Computed values

Compound & Space group & Functional & Remark & Result \\
\hline
calcium silicon nitride & I-42d, tetragonal & PET-MAD-S 1.6 (machine-learned potential) & - & cell volume (16 atoms) 192.3 Å³ \\
CrF6Mn2 & P2_1/c, monoclinic & r2SCAN+U & - & volume of the unit cell (Z = 2) 234.7 Å³; volume per atom 13.04 Å³ \\
caesium hexafluorobromate & R-3m, rhombohedral & DFT (r2SCAN) & - & unit cell volume (hexagonal axes) 439.9 Å³; number of formula units Z 3 \\
AcCs2LaS4 & P2/m, monoclinic & DFT (r2SCAN) & - & volume of the conventional unit cell 272.8 Å³; number of atoms in the cell 8; volume per atom 34.10 Å³ \\
KAc2SbTe5 & Pmm2 & r2SCAN+rVV10 & - & unit-cell volume 317.6 Å³; number of atoms in the cell 9; volume per atom 35.29 Å³ \\
Ga2GeS & I-42d, tetragonal & r2SCAN+rVV10 & - & cell volume 348.8 Å³; number of atoms in the cell 16 \\
ordered Sn0.5Ge0.5 & F-43m, cubic & DFT-PBE & - & unit cell volume 244.2 Å³; number of atoms in the cell 8 \\
GeHfN8Si4 & P1, triclinic & GFN1-xTB (tight binding) & - & volume of the conventional unit cell 157.9 Å³; number of atoms in the cell 14 \\
Co2Ge2NiRu & P3m1, trigonal & GAM & doubtful & cell volume (6 atoms) 72.29 Å³ \\
TeTi2 & P6_3/mmc, hexagonal & SOGGA & - & volume of the conventional unit cell 115.0 Å³; number of formula units Z 2 \\
AuBr2Cs3 & I4/mmm, tetragonal & rev-vdW-DF2 & - & cell volume V 584.4 Å³; number of formula units Z 2; volume per atom 48.70 Å³ \\
MgO & Fm-3m & CHGNet 0.3.0 (machine-learned potential) & - & volume of the unit cell 77.13 Å³; number of formula units Z 4 \\